{"compound": "Ba3Al(BO3)3", "space_group": "R-3", "system": "Ba-site Nd (Nd(Ba))", "method": "r²SCAN with HSE06 band edges", "photoluminescence linewidth at room temperature for recombination of a valence-band hole with the defect in charge state 0 [eV]": 0.82}
{"compound": "rock-salt strontia", "system": "O-site N (N(O))", "method": "r²SCAN with HSE06 band edges", "photoluminescence linewidth at room temperature for recombination of a valence-band hole with the defect in charge state -1 [eV]": 0.53}
{"compound": "rhombohedral LaGaO3", "space_group": "R-3c", "system": "La vacancy", "method": "r²SCAN with HSE06 band edges", "remark": "further charges may be stable", "PL FWHM (300 K, electron capture, initial charge -2) [eV]": 0.65}
{"compound": "bixbyite In2O3", "space_group": "Ia-3", "system": "La on In's site, site 24d at 0.28 0 0.25", "method": "r²SCAN with HSE06 band edges", "PL FWHM (300 K, electron capture, initial charge +1) [eV]": 0.52}
{"compound": "ordered GaSb0.5P0.5", "space_group": "I-42d", "system": "interstitial P (P(i))", "method": "r²SCAN with HSE06 band edges", "PL FWHM (300 K, electron capture, initial charge 0) [eV]": 0.28}
{"compound": "RbSmO2", "space_group": "R-3m", "system": "Sm-site Zr (Zr(Sm))", "method": "r²SCAN with HSE06 band edges", "remark": "further charges may be stable", "photoluminescence linewidth at room temperature for recombination of a valence-band hole with the defect in charge state 0 [eV]": 0.59}
{"compound": "PbIBr", "space_group": "Pnma", "system": "I vacancy", "method": "r²SCAN+rVV10 with HSE06 band edges", "remark": "further charges may be stable", "photoluminescence linewidth at room temperature for recombination of a valence-band hole with the defect in charge state 0 [eV]": 0.57}
{"compound": "delafossite CuAlO2", "space_group": "R-3m", "system": "O vacancy", "method": "r²SCAN with HSE06 band edges", "remark": "further charges may be stable", "PL FWHM (300 K, electron capture, initial charge +1) [eV]": 0.45}